DFT results

* Cu4AuPO4 (P-1): r2SCAN+rVV10 cell volume (Z = 8) 940.0 Å³
* NbNi3 (R-3m): DFT-PBEsol cell volume (hexagonal axes, 36 atoms) 428.6 Å³
* MnGa5 (I4/mcm): DFT (r2SCAN) cell volume (24 atoms) 404.9 Å³
* magnesium tetraboride (No. 62): revPBE+D3 cell volume 171.8 Å³, number of formula units Z 4, volume per atom 8.590 Å³
* GaCoMo<sub>4</sub>S<sub>8</sub> (No. 216): DFT (r2SCAN) cell volume (56 atoms) 972.1 Å³
* MoTi<sub>4</sub>CN<sub>2</sub> (No. 187): MACE-MPA-0 (machine-learned potential) cell volume (Z = 1) 93.08 Å³
* CrTiP<sub>8</sub> (No. 5): PET-OMat-S (machine-learned potential) cell volume 318.6 Å³, number of atoms in the cell 20
* FeCuF<sub>6</sub> (No. 148): DFT-PBE cell volume (hexagonal axes) 325.4 Å³, number of atoms in the cell 24
* ZrRb<sub>2</sub>Cl<sub>4</sub>Br<sub>2</sub> (No. 87): DFT-PBEsol cell volume 548.8 Å³, number of formula units Z 2
* Zr<sub>3</sub>LiO<sub>5</sub>N (No. 156): hybrid DFT (HSE06) cell volume 113.8 Å³, number of formula units Z 1
* ThHfC2 (R-3m): DFT (r2SCAN) cell volume (hexagonal axes) 188.5 Å³, number of formula units Z 3, volume per atom 15.71 Å³
* Ga<sub>7</sub>N<sub>3</sub>As<sub>3</sub>Sb (No. 160): MACE-MPA-0 (machine-learned potential) cell volume (hexagonal axes) 786.6 Å³, number of formula units Z 3, volume per atom 18.73 Å³
* Sn<sub>4</sub>CoMn (No. 97): DFT (r2SCAN) cell volume 233.9 Å³, number of atoms in the cell 12
* HfZrCdAg (P4mm): DFT-PBEsol cell volume 80.58 Å³, number of atoms in the cell 4
* IrRu (No. 166): SevenNet-l3i5 (machine-learned potential) cell volume (hexagonal axes) 85.49 Å³, number of atoms in the cell 6
* rhombohedral lithium niobate (No. 161): DFT (r2SCAN) cell volume (hexagonal axes) 316.6 Å³, number of formula units Z 6, volume per atom 10.55 Å³
* Al<sub>3</sub>BeTaC<sub>4</sub> (No. 164): DFT (r2SCAN) cell volume 193.5 Å³, number of atoms in the cell 18, volume per atom 10.75 Å³
* Pd<sub>4</sub>CaO<sub>8</sub> (No. 166): MACE-MPA-0 (machine-learned potential) cell volume (hexagonal axes) 558.2 Å³, number of atoms in the cell 39
* Zr<sub>4</sub>CAs<sub>4</sub> (No. 139): PET-OMat-S (machine-learned potential) cell volume (Z = 2) 477.5 Å³
* Cs<sub>2</sub>Ni<sub>2</sub>Se<sub>3</sub>O<sub>12</sub> (No. 198): r2SCAN+U cell volume (76 atoms) 1132 Å³
* Sb2OSeS (P1, no. 1): r2SCAN+D3(BJ) (remark: doubtful: the cells may differ in a second way, such as a distortion that only some of them made, so their differences needn't come from the stated change) cell volume (Z = 2) 229.7 Å³
* Ga<sub>2</sub>Pb<sub>2</sub>Te<sub>5</sub> (No. 164): rVV10 cell volume 283.5 Å³, number of atoms in the cell 9
* Cs2(HF2)Br (P4/mmm): DFT (r2SCAN) cell volume (6 atoms) 157.7 Å³, volume per atom 26.28 Å³
* Al<sub>4</sub>Zr<sub>2</sub>C<sub>5</sub> (No. 166): DFT (r2SCAN) cell volume (hexagonal axes) 397.0 Å³, number of formula units Z 3, volume per atom 12.03 Å³
* Ga<sub>2</sub>Co<sub>2</sub>Ge (No. 164): DFT-PBEsol cell volume (Z = 1) 66.69 Å³
* Cd6SSe5 (Cm): Stillinger-Weber (force field) cell volume (Z = 2) 652.6 Å³
* Ga<sub>8</sub>Pb<sub>3</sub> (No. 71): DFT (r2SCAN) cell volume 494.1 Å³, number of atoms in the cell 22, volume per atom 22.46 Å³
* NdMnNiGe2 (P4/nmm): DFT (r2SCAN) cell volume 178.4 Å³, number of atoms in the cell 10
* HfMgDy<sub>2</sub>O<sub>6</sub> (No. 14): DFT (r2SCAN) cell volume (Z = 2) 240.8 Å³
* MgRbSbBr<sub>6</sub> (No. 149): DFT (r2SCAN) cell volume 334.6 Å³, number of formula units Z 1
* Al<sub>3</sub>Pt<sub>2</sub> (No. 164): EAM (force field) cell volume 82.02 Å³, number of formula units Z 1
* Na<sub>2</sub>Si<sub>2</sub>O<sub>5</sub>·10H<sub>2</sub>O (No. 5): r2SCAN+rVV10 cell volume 624.8 Å³, number of formula units Z 2, volume per atom 8.010 Å³